Compound & Space group & Method & Result \\
\hline
LaPtPdAl$_{2}$ & P4/nmm, tetragonal & r²SCAN & cell volume (10 atoms) 195.9 Å³; volume per atom 19.59 Å³ \\
Sn3Ge2SiC2 & Pm & PBEsol & cell volume 167.9 Å³; number of atoms in the cell 8 \\